Calculated properties

Compound & Space group & Case & Functional & Remark & Result & observed \\
\hline
Ir3Co4Pt & P4mm, tetragonal & - & PBEsol+DMFT & - & electronic heat capacity coefficient γ 112.96 mJ/(mol K²) & - \\
MgNiP & P4/nmm & (100) surface, 7.5 Å film & PBEsol+DMFT & - & electronic heat capacity coefficient γ 5.133 mJ/(mol K²) & - \\
K4TlNp3O12 & Im-3m & - & r2SCAN meta-GGA & - & energy above hull 23 meV/atom; cohesive energy 5.23 eV/atom; states at Fermi level 0.03 per eV per atom; unenhanced Sommerfeld coefficient 1.2 mJ/(mol K²); density 6.60 g/cm³; formation energy with spin-orbit coupling -2.627 eV/atom & - \\
Ca2ScIr7P3 & Cm, monoclinic & - & r2SCAN meta-GGA & - & energy above hull 7 meV/atom; cohesive energy 6.12 eV/atom; states at Fermi level 0.53 per eV per atom; unenhanced Sommerfeld coefficient 16.1 mJ/(mol K²); density 12.42 g/cm³; formation energy with spin-orbit coupling -0.855 eV/atom & - \\
ZrPt9Ga2 & P4/mmm, tetragonal & - & r2SCAN meta-GGA & - & energy above hull 4 meV/atom; cohesive energy 5.90 eV/atom; states at Fermi level 0.59 per eV per atom; unenhanced Sommerfeld coefficient 16.7 mJ/(mol K²); density 17.86 g/cm³; formation energy with spin-orbit coupling -0.662 eV/atom & - \\
WNbS4 & P-6m2, hexagonal & - & PBEsol+DMFT & - & electronic heat capacity coefficient γ 6.924 mJ/(mol K²) & - \\
Ti4CrSi3 & I4/mcm & - & r2SCAN meta-GGA & - & energy above hull 0.0 meV/atom; cohesive energy 5.25 eV/atom; states at Fermi level 0.52 per eV per atom; unenhanced Sommerfeld coefficient 9.84 mJ/(mol K²); density 4.68 g/cm³ & - \\
orthorhombic YF3 & Pnma & - & r2SCAN meta-GGA & - & vibrational entropy (50 K) 3.6 J/(mol K); vibrational entropy (100 K) 19.2 J/(mol K); vibrational entropy (200 K) 57.6 J/(mol K); vibrational entropy (298 K) 89.2 J/(mol K); vibrational entropy (600 K) 153.2 J/(mol K); vibrational entropy (1000 K) 202.8 J/(mol K) & standard entropy = 88.7 J/(mol K) (298 K) \\
Ni9AuPb2 & P4/mmm, tetragonal & - & PBEsol+DMFT & - & electronic heat capacity coefficient γ 77.56 mJ/(mol K²) & - \\
Pb2GeSi7 & Imm2 & - & PET-OMAD-S (machine-learned potential) & - & lowest optical phonon at the zone centre (negative if imaginary) 29.46 cm⁻¹; mean linear thermal expansion coefficient at 300 K -0.347 10⁻⁶/K; mean Grüneisen parameter at 300 K -0.045; heat capacity at constant pressure at 300 K 217.7 J/(mol K); entropy at 298.15 K 303.1 J/(mol K) & - \\
Sn5O6 & P21/c, monoclinic & - & r2SCAN+rVV10 & - & isochoric heat capacity (50 K) 58 J/(mol K); isochoric heat capacity (100 K) 118 J/(mol K); isochoric heat capacity (200 K) 187 J/(mol K); isochoric heat capacity (298 K) 223 J/(mol K); isochoric heat capacity (600 K) 258 J/(mol K); isochoric heat capacity (1000 K) 268 J/(mol K) & - \\
amorphous Ge-Se-As (33 at.% Se and 29 at.% As, balance Ge) & - & - & r2SCAN+rVV10 & a learned potential made the glass & vibrational entropy at 300 K 4.59 k_B per atom; zero-point energy 28.4 meV/atom & - \\